CsAlTe2 (C2/c)
functional: r2SCAN+rVV10
unit cell volume: 639.7 Å³
number of formula units Z: 4

LaIn6 (P4/nbm, #125)
functional: PET-OMat-S (machine-learned potential)
unit cell volume: 393.7 Å³
number of formula units Z: 2
volume per atom: 28.12 Å³

antimony phosphate (Cmcm, #63)
functional: r2SCAN
unit-cell volume (24 atoms): 328.3 Å³
volume per atom: 13.68 Å³

Ba2Mg4Ni2ZnCd (P4mm, #99)
functional: r2SCAN
unit cell volume: 490.5 Å³
number of formula units Z: 2

CaSnN2 (I-42d, #122)
functional: HSE06
unit cell volume: 253.4 Å³
number of atoms in the cell: 16
volume per atom: 15.84 Å³

PbCdSe2 (R3m, #160)
functional: rev-vdW-DF2
volume of the conventional unit cell (hexagonal axes, Z = 3): 364.1 Å³

Pd3Pb2S2 (C222, #21)
functional: r2SCAN
volume of the conventional unit cell (28 atoms): 585.2 Å³

Ga3PtAg12 (Im-3m, #229)
functional: PBEsol
cell volume: 521.5 Å³
number of formula units Z: 2
volume per atom: 16.30 Å³

CsZnBiF6 (P312, #149)
functional: AM05
unit cell volume: 192.0 Å³
number of formula units Z: 1

LiMg2 (P6_3/mmc, #194)
functional: PW91
cell volume V (Z = 2): 130.8 Å³

Ga3AsSb2 (P3m1, #156)
functional: r2SCAN
unit cell volume (Z = 1): 160.9 Å³
volume per atom: 26.82 Å³

KTaSe2 (P-6m2)
functional: PET-OMat-S+D3(BJ) (machine-learned potential)
cell volume V: 87.96 Å³
number of formula units Z: 1
volume per atom: 21.99 Å³

Hf2Mn (I4/mmm, #139)
functional: PBEsol
unit-cell volume (Z = 2): 103.2 Å³

CaMg5P4 (P-3m1, #164)
functional: HSE06
unit cell volume: 203.8 Å³
number of formula units Z: 1

Mn3OF4 (C2/c)
functional: r2SCAN+U
cell volume: 411.5 Å³
number of formula units Z: 4

Fe2PtCo (I4/mmm, #139)
functional: PBEsol
cell volume: 97.09 Å³
number of atoms in the cell: 8